Simulation summary

Compound; Space group; Theory; Result
Ta3P6TeO24; R3; r²SCAN shifted to the HSE06 gap; "static index of refraction (electronic only) 2.11; high-frequency dielectric constant ε∞ 4.44; refractive index n (λ = 589 nm) 1.65; Δn(λ → ∞) 0.228; Δn(589 nm) 0.265; direct absorption onset at α = 1 μm⁻¹ 0.95 eV"
YAuTe₂; P4̄2₁m, No. 113; r²SCAN+rVV10 shifted to the HSE06 gap; "static index of refraction (electronic only) 3.44; high-frequency dielectric constant ε∞ 11.9; refractive index n (λ = 589 nm) 4.28; Δn(λ → ∞) 0.219; Δn(589 nm) 0.116; direct absorption onset at α = 1 μm⁻¹ 0.89 eV"
C11H9FN2O2; P-1; r²SCAN+rVV10 shifted to the HSE06 gap; "static index of refraction (electronic only) 1.76; high-frequency dielectric constant ε∞ 3.11; refractive index n (λ = 589 nm) 1.81; Δn(λ → ∞) 0.287; Δn(589 nm) 0.326; Abbe's number 22"
Co₃TeO₈; P6₃mc, No. 186; r²SCAN+U shifted to the HSE06 gap; "static index of refraction (electronic only) 2.62; high-frequency dielectric constant ε∞ 6.88; refractive index n (λ = 589 nm) 2.53; Δn(λ → ∞) 0.350; Δn(589 nm) 0.304; direct absorption onset at α = 1 μm⁻¹ 1.80 eV"
Na₂AlCrF₈; Cmmm, No. 65; r²SCAN+U shifted to the HSE06 gap; "static index of refraction (electronic only) 1.41; high-frequency dielectric constant ε∞ 1.99; refractive index n (λ = 589 nm) 1.42; Δn(λ → ∞) 0.043; Δn(589 nm) 0.046; Abbe's number 82"
Y(OH)₃; R3̄, No. 148; r²SCAN shifted to the HSE06 gap; "static index of refraction (electronic only) 1.63; high-frequency dielectric constant ε∞ 2.65; refractive index n (λ = 589 nm) 1.64; Δn(λ → ∞) 0.003; Δn(589 nm) 0.003; Abbe's number 62"
LiScIn4S8; R3m; r²SCAN shifted to the HSE06 gap; "static index of refraction (electronic only) 2.49; high-frequency dielectric constant ε∞ 6.21; refractive index n (λ = 589 nm) 2.72; Δn(λ → ∞) 0.020; Δn(589 nm) 0.034; direct absorption onset at α = 1 μm⁻¹ 2.27 eV"
Ca₂ZnBiSb; Cmc2₁, No. 36; r²SCAN+rVV10 shifted to the HSE06 gap; "static index of refraction (electronic only) 3.57; high-frequency dielectric constant ε∞ 12.8; refractive index n (λ = 589 nm) 4.49; Δn(λ → ∞) 0.103; Δn(589 nm) 0.516; direct absorption onset at α = 1 μm⁻¹ 0.65 eV"
Bi₂NiRuO₆; P2₁/c, No. 14; r²SCAN+U shifted to the HSE06 gap; "static index of refraction (electronic only) 2.65; high-frequency dielectric constant ε∞ 7.04; refractive index n (λ = 589 nm) 3.25; Δn(λ → ∞) 0.078; Δn(589 nm) 0.319; direct absorption onset at α = 1 μm⁻¹ 2.04 eV"
MgZnNi4O8; C2/m; r²SCAN+U shifted to the HSE06 gap; "static index of refraction (electronic only) 2.37; high-frequency dielectric constant ε∞ 5.63; refractive index n (λ = 589 nm) 2.58; Δn(λ → ∞) 0.282; Δn(589 nm) 0.366; direct absorption onset at α = 1 μm⁻¹ 2.61 eV"
SrPtUO6; P-31c; r²SCAN shifted to the HSE06 gap; "static index of refraction (electronic only) 2.11; high-frequency dielectric constant ε∞ 4.46; refractive index n (λ = 589 nm) 2.18; Δn(λ → ∞) 0.214; Δn(589 nm) 0.247; Abbe's number 21"
In₄Sb₂S₉; P3̄c1, No. 165; r²SCAN shifted to the HSE06 gap; "static index of refraction (electronic only) 3.14; high-frequency dielectric constant ε∞ 9.85; refractive index n (λ = 589 nm) 3.67; Δn(λ → ∞) 0.006; Δn(589 nm) 0.073; direct absorption onset at α = 1 μm⁻¹ 1.59 eV"
monoclinic NaSbS₂; -; r²SCAN shifted to the HSE06 gap; "static index of refraction (electronic only) 2.70; high-frequency dielectric constant ε∞ 7.29; refractive index n (λ = 589 nm) 3.13; Δn(λ → ∞) 0.453; Δn(589 nm) 0.611; direct absorption onset at α = 1 μm⁻¹ 1.88 eV"
ZnIn2Se2S2; C2; r²SCAN+rVV10 shifted to the HSE06 gap; "static index of refraction (electronic only) 2.49; high-frequency dielectric constant ε∞ 6.21; refractive index n (λ = 589 nm) 2.73; Δn(λ → ∞) 0.063; Δn(589 nm) 0.149; direct absorption onset at α = 1 μm⁻¹ 2.27 eV"
Ti₃GeO₇; P2₁/m, No. 11; r²SCAN+U shifted to the HSE06 gap; "static index of refraction (electronic only) 2.33; high-frequency dielectric constant ε∞ 5.41; refractive index n (λ = 589 nm) 2.43; Δn(λ → ∞) 0.050; Δn(589 nm) 0.066; Abbe's number 16"
Fr₂AgNiF₆; I4/mmm, No. 139; r²SCAN+U shifted to the HSE06 gap; "static index of refraction (electronic only) 1.96; high-frequency dielectric constant ε∞ 3.82; refractive index n (λ = 589 nm) 2.55; Δn(λ → ∞) 0.412; Δn(589 nm) 1.170; direct absorption onset at α = 1 μm⁻¹ 1.89 eV"
Tl₄Sc₃NpTe₈; R3̄m, No. 166; r²SCAN+rVV10 shifted to the HSE06 gap; "static index of refraction (electronic only) 3.30; high-frequency dielectric constant ε∞ 10.9; refractive index n (λ = 589 nm) 3.65; Δn(λ → ∞) 0.027; Δn(589 nm) 0.712; direct absorption onset at α = 1 μm⁻¹ 1.23 eV"
NaSr₂SbBr₈; P2/m, No. 10; r²SCAN+rVV10 shifted to the HSE06 gap; "static index of refraction (electronic only) 1.96; high-frequency dielectric constant ε∞ 3.84; refractive index n (λ = 589 nm) 2.05; Δn(λ → ∞) 0.033; Δn(589 nm) 0.029; Abbe's number 13"
La2HgS4; C2/m; r²SCAN+rVV10 shifted to the HSE06 gap; "static index of refraction (electronic only) 2.38; high-frequency dielectric constant ε∞ 5.65; refractive index n (λ = 589 nm) 2.51; Δn(λ → ∞) 0.283; Δn(589 nm) 0.342; Abbe's number 13"
BaPt₄P₆; C2/c, No. 15; r²SCAN shifted to the HSE06 gap; "static index of refraction (electronic only) 3.91; high-frequency dielectric constant ε∞ 15.3; refractive index n (λ = 589 nm) 4.82; Δn(λ → ∞) 0.037; Δn(589 nm) 0.247; direct absorption onset at α = 1 μm⁻¹ 1.31 eV"
spodiosite-type Ca₂CrO₄Cl; -; r²SCAN+U shifted to the HSE06 gap; "static index of refraction (electronic only) 1.89; high-frequency dielectric constant ε∞ 3.57; refractive index n (λ = 589 nm) 1.94; Δn(λ → ∞) 0.040; Δn(589 nm) 0.035; direct absorption onset at α = 1 μm⁻¹ 2.56 eV"
RaGdAgTe₃; Cmcm, No. 63; r²SCAN+rVV10 shifted to the HSE06 gap; "static index of refraction (electronic only) 2.79; high-frequency dielectric constant ε∞ 7.80; refractive index n (λ = 589 nm) 3.17; Δn(λ → ∞) 0.085; Δn(589 nm) 0.189; direct absorption onset at α = 1 μm⁻¹ 1.77 eV"
BaAlF5; P21/c; r²SCAN shifted to the HSE06 gap; "static index of refraction (electronic only) 1.47; high-frequency dielectric constant ε∞ 2.16; refractive index n (λ = 589 nm) 1.48; Δn(λ → ∞) 0.009; Δn(589 nm) 0.009; Abbe's number 110"
Ba₆Si₂HBr₃; C2/m, No. 12; r²SCAN+rVV10 shifted to the HSE06 gap; "static index of refraction (electronic only) 3.06; high-frequency dielectric constant ε∞ 9.38; refractive index n (λ = 589 nm) 2.36; Δn(λ → ∞) 0.288; Δn(589 nm) 0.679; direct absorption onset at α = 1 μm⁻¹ 0.63 eV"